K3O3Sb (#198) was studied in DFT-r2SCAN, where its conventional cell volume equals 584.4 Å³ and its number of atoms in the cell equals 28. Within r2SCAN+U, CrMn2O6W (#1) is found to have a conventional cell volume of 108.7 Å³, a number of formula units Z of 1 and a volume per atom of 10.87 Å³. Within DFT-PBEsol, Se4SiSn (#5) is found to have a conventional cell volume of 733.2 Å³ and a number of atoms in the cell of 24. BaDy2Te4 (Pnma) was studied in DFT-r2SCAN, where its conventional cell volume (28 atoms) equals 1002 Å³ and its volume per atom equals 35.78 Å³. ORb6Te2 (#225) was studied in DFT-r2SCAN, where its conventional cell volume (36 atoms) equals 1365 Å³. Within r2SCAN+rVV10, OsSbTh2 (#11) is found to have a conventional cell volume of 216.2 Å³ and a number of atoms in the cell of 8. Cu4Ga2Ni5Pt (#12) was studied in HSEsol (remark: doubtful: it relaxed to a cell whose proportions differ from the given one's by over 8%), where its conventional cell volume (Z = 2) equals 275.6 Å³. Within DFT-PBE, AgCuIn2 (P-3m1) is found to have a conventional cell volume (Z = 1) of 86.50 Å³. Au5Pt2Rb3 (#65) was studied in DFT-r2SCAN, where its conventional cell volume equals 526.2 Å³, its number of formula units Z equals 2 and its volume per atom equals 26.31 Å³. Within DFT-r2SCAN, Hg2La (#191) is found to have a conventional cell volume of 80.07 Å³ and a number of formula units Z of 1. PdSrTe (#109) was studied in N12, where its conventional cell volume equals 317.1 Å³ and its number of atoms in the cell equals 12. Within PET-OMat-S (machine-learned potential), Ba3Pd2Zn2 (#71) is found to have a conventional cell volume of 433.6 Å³ and a number of formula units Z of 2.